Simulation summary

Compound	Symmetry	Method	Result
NaGe2N3	#36	r²SCAN	electron effective mass along [001] 0.26 m0; electron mass parallel to the b-axis 0.30 m0; electron m* (∥ a) 0.31 m0
Y5Si4	#14	r²SCAN	4d orbital population per Y atom (occupied states) 2.1; occupied Y 4d band centre relative to EF -2.16 eV; 3p orbital population per Si atom (occupied states) 3.1; occupied Si 3p band centre relative to EF -2.30 eV